DFT (r2SCAN) run on HgIr2Se4 (Fd-3m) finished: formation energy = -0.36 eV per atom
DFT (r2SCAN) run on CoRh2Ir (I4/mmm) finished: formation energy = 0.01 eV per atom
DFT (r2SCAN) run on Mo4TaN4 (I4/m) finished: formation energy = -0.51 eV per atom
DFT (r2SCAN) run on HoAsSe (Pnma) finished: formation energy = -1.66 eV per atom
DFT (r2SCAN) run on Rb2K5Au5O2 (Immm) finished: formation energy = -0.67 eV per atom
r²SCAN+rVV10 run on RaAg2SnSe4 (I222) finished: formation energy = -0.84 eV per atom
RPA@r²SCAN run on TiTe2 (P63/mmc) finished: formation energy = -0.68 eV per atom; vs expt.: TiTe2 (P-3m1): formation enthalpy -50.9 kcal/mol
DFT (PBEsol) run on PdAl4Si (R-3m) finished: formation energy = -0.31 eV per atom
hybrid DFT (HSE06) run on MgAl10O16 (R3m) finished: formation energy = -3.11 eV per atom
PBE0 run on CuTa12Mo11O48 (C2) finished: formation energy = -2.39 eV per atom
DFT (r2SCAN) run on Sr3Cu2Ga4 (C2/m) finished: formation energy = -0.38 eV per atom
r²SCAN+rVV10 run on tetragonal BaO2 finished: formation energy = -2.17 eV per atom; vs expt.: formation enthalpy -630 kJ/mol (tetragonal, 298 K)
r²SCAN+rVV10 run on Fr2Pd3NpS6 (Fmmm) finished: formation energy = -1.13 eV per atom
PET-OMat-S (machine-learned potential) run on InB4Sb5 (Imm2) finished: formation energy = 0.41 eV per atom
DFT (r2SCAN) run on Sr2TiSnO6 (C2/m) finished: formation energy = -2.96 eV per atom
DFT (r2SCAN) run on Fe7Ni3 (C2/m) (remark: doubtful: it includes the strain energy of another functional's geometry) finished: formation energy = 0.02 eV per atom